First-principles data

According to r2SCAN+U, RbPb2CeBr8 [P2/m] has a ΔE_f of -1.58 eV per atom.
At the r²SCAN level, intermetallic WCrIr2 [I4/mmm, No. 139] shows a magnetic moment per atom of 0.00 μ_B/atom.
At the r²SCAN level, ScHfPd4Si2 [Amm2] shows a 400–700 nm absorption cross section per volume of a sphere in water in the small-particle limit of 14 μm²/μm³ and a 700–1350 nm absorption cross section per volume of a sphere in water in the small-particle limit of 5.5 μm²/μm³.
At the r2SCAN+U and HSE06 level, Cs6Cr2O7 [P21/c] shows a highest LO frequency of the IR-active modes of 795 cm-1.
At the r²SCAN level, Sc3Hg4Cd [R-3m] shows an interband ε_2 at 3 eV of 13 and an interband ε_2 at 5 eV of 5.0.
At the DD-r2SCANH with spin-orbit coupling level, BaY2O4 (barium yttrium oxide) [Pnma, No. 62] shows a calculated band gap of 5.94 eV.
According to r2SCAN shifted to the HSE06 gap, Zn6O(BO3)3(OH) [R3c, No. 161] has a direct absorption onset at α = 1 μm⁻¹ of 4.98 eV, a calculated energy difference ΔE (absorption onset minus band gap) of 0.22 eV, a direct absorption onset at α = 10 μm⁻¹ of 6.08 eV, an optical absorption coefficient for vertical transitions at a wavelength of 589 nm of 0.00 per μm and an ideal solar cell efficiency η (thickness L = 0.5 μm, direct absorption) of 0.0 %.
At the r2SCAN+rVV10 level, Pnma NiSi(001) on Pca21 ZrO2(100) (remark: this method failed a lab check: work of separation) shows a W_sep of 1.61 J m⁻².
At the RPBE level, ordered In0.2Ga0.8N [I-4, No. 82] (compare: mixture) shows a volume V from the Hammer–Hansen–Nørskov functional (RPBE) of 12.82 Å³/atom and a RPBE enthalpy of formation ΔH_f at 0 K of -0.166 eV per atom.
According to r2SCAN+rVV10 with HSE06 band edges, orthorhombic As2O5(110) on a rhombohedral Cs2O(10-14) substrate has a VBM of As2O5 relative to Cs2O of -2.69 eV and a CBM of As2O5 relative to Cs2O of -1.17 eV.
According to r²SCAN, BPON2 [Cc, No. 9] has a cell volume per atom of 8.6 Å³/atom.
At the r²SCAN level, Gd(SeO3)F [P-1] shows a principal EFG component V_zz at the F site of 3.35 ×10²¹ V/m² and an EFG asymmetry parameter η at the F site of 0.15.
According to r2SCAN+rVV10, LiMgInBr6 [P-31c] has a mean atoms-in-molecules (AIM) basin volume for Li of 4.2 Å^3, a mean atoms-in-molecules (AIM) basin volume for Mg of 5.9 Å^3, a mean atoms-in-molecules (AIM) basin volume for In of 15.0 Å^3 and a mean atoms-in-molecules (AIM) basin volume for Br of 35.8 Å^3.
At the GGA-PBEsol level, WS [I41md] (on the lattice of NbS) (remark: without LO-TO splitting) shows a highest optical phonon frequency at Γ of 364 cm-1.
According to GGA-PBEsol, Co substituting for Ru in SrRu2GeP [I4mm] (1 in 10) has a density of states N(E) averaged over approximately E_F ± 0.4 eV of 0.426 states/eV per atom.
According to r²SCAN, LuFe4P2 (lutetium iron phosphide) [P4_2/mnm, No. 136] has a cell volume per atom of 13.5 Å³/atom.
At the r2SCAN+rVV10 level, a film of cubic CoSi(100) on hexagonal CdS(11-20) shows a shortest nearest-neighbor distance across the interface of 2.23 angstrom and an interface dipole of -0.25 eV.
At the r2SCAN + spin-orbit coupling level, Tb2SnS5 (terbium tin sulfide) [Pbam, No. 55] (remark: The undoped crystal's own electrons and holes change the coefficient by 10 μV/K or more up to 10¹⁹ per cm³ at 600 K and up to 10²⁰ at 900 K, and the second set's often at heavier doping and lower temperature too. Those values, of which some even have their sign reversed, hang on the gap, and on giving electrons and holes the same relaxation time. r2SCAN usually makes a gap too narrow. In the DFT code and without spin-orbit coupling, HSE06 gives these bands a gap of 0.93 eV) shows an intrinsic a-axis conductivity normalised by the relaxation time τ at 300 K of 0.00020 ×10¹⁸ per Ω m s, an intrinsic a-axis conductivity normalised by the relaxation time τ at 600 K of 0.042 ×10¹⁸ per Ω m s, an intrinsic a-axis conductivity normalised by the relaxation time τ at 900 K of 0.32 ×10¹⁸ per Ω m s, a ratio of b-axis electrical conductivity to relaxation time at 300 K without doping of 0.00028 ×10¹⁸ per Ω m s, a ratio of b-axis electrical conductivity to relaxation time at 600 K without doping of 0.073 ×10¹⁸ per Ω m s and a ratio of b-axis electrical conductivity to relaxation time at 900 K without doping of 0.61 ×10¹⁸ per Ω m s.
At the r²SCAN level, intermetallic WMnFe4 [F-43m, No. 216] shows an unsigned on-site spin magnetic moment (W, w/ SOC) of 0.84 Bohr magnetons, an unsigned on-site spin magnetic moment (Mn, w/ SOC) of 3.57 Bohr magnetons, an unsigned on-site spin magnetic moment (Fe, w/ SOC) of 2.50 Bohr magnetons and a total spin moment M_spin with spin–orbit coupling (SOC) of 12.07 μB per formula unit.
At the r²SCAN level, CuAl [Cm] shows a minimum copper–aluminum bond distance d_min of 2.54 angstrom.
According to r²SCAN, KLa4Se5 [C2/m] has a cell volume per atom of 29.4 Å³/atom.
According to r2SCAN+rVV10, the (100) surface of RbPrTe4 (rubidium praseodymium telluride) [P4/nbm, No. 125] (terminated by 2 Te over RbPr) has a γ_surf of 0.52 J m⁻².
According to r²SCAN, Ag7RhF12 [R-3] has a principal EFG component V_zz at the Rh site of -3.86 ×10²¹ V/m² and an EFG asymmetry parameter η at the Rh site of 0.00.
According to r2SCAN + spin-orbit coupling, holes in Cu2ZnSnS4 [I-4] (remark: The undoped crystal's own electrons and holes change the coefficient by 10 μV/K or more up to 10¹⁸ per cm³ at 600 K and up to 10¹⁹ at 900 K, and the second set's often at heavier doping and lower temperature too. Those values, of which some even have their sign reversed, hang on the gap, and on giving electrons and holes the same relaxation time. r2SCAN usually makes a gap too narrow. HSE06 gives these bands a gap of 1.32 eV) has a maximum S²σ/τ at 300 K of 17 ×10¹⁰ W/(m K² s), a maximum S²σ/τ at 600 K of 46 ×10¹⁰ W/(m K² s) and a maximum S²σ/τ at 900 K of 69 ×10¹⁰ W/(m K² s).
According to r2SCAN+rVV10 with HSE06 band edges, the V_S defect in beta-GeS2 (lattice site 4e (0.33, 0.03, 0.8), growth environment where the defect forms most readily) has a defect formation energy at the valence band maximum (q = +2) of -0.33 eV, a defect formation energy at the valence band maximum (q = +1) of 0.96 eV, a defect formation energy at the valence band maximum (q = 0) of 0.91 eV, a defect formation energy at the valence band maximum (q = -1) of 3.56 eV and a defect formation energy at the valence band maximum (q = -2) of 6.47 eV.
At the r²SCAN level, CaCu2GaS4 (calcium copper gallium sulfide) [I-42m, No. 121] shows a Cu 3d orbital occupancy per atom of 9.6, an occupied Cu 3d band center relative to the Fermi level of -2.43 eV, a Ga 4s orbital occupancy per atom of 1.0, an occupied Ga 4s band center relative to the Fermi level of -8.65 eV, a Ga 4p orbital occupancy per atom of 1.8 and a S 3p orbital occupancy per atom of 4.9.
According to PET-OMat-S (machine-learned potential), the (10-10) surface of Y3MnAl3Ge2 (yttrium manganese aluminum germanide) [P-62m, No. 189] (17.9 Å thick layer) (remark: not the ground state) has a γ_surf of 1.17 J m⁻².
According to GGA-PBEsol, AuCoS2 (gold cobalt sulfide) [P6_3/mmc, No. 194] (remark: without LO-TO splitting) has a highest optical phonon frequency at Γ of 439 cm-1.
According to r2SCAN and HSE06, K2PbCu(NO2)6 [Fmmm, No. 69] has a clamped-ion dielectric permittivity ε(∞) of 2.90, an ionic contribution to the dielectric constant of 7.66, a real part of the refractive index of 1.70, an optical anisotropy Δn of 0.097, a below-gap reflectance of 0.068 and an electronic polarizability of 27.9 Å³ per formula unit. In experiments on K2PbCu(NO2)6 (Fm-3), the refractive index is 1.8 (at 589 nm).
At the r²SCAN level, intermetallic Mg2IrPt [Fm-3m, No. 225] shows a bulk elastic modulus of 150 GPa.
According to r²SCAN, SrCePuN3 (strontium cerium plutonium nitride) [P2_1/m, No. 11] has a conduction-band effective mass along b of 6.2 m_0, a m_e* at 2° from the (100) plane normal of 10 m_0 and an electron m* at 2° relative to the c axis of 32 m_0.
At the r²SCAN level, tetragonal CaTiO3 shows an in-plane electron effective mass m*_ab of 1.2 m_0 and an electron effective mass along [001] of 0.56 m_0.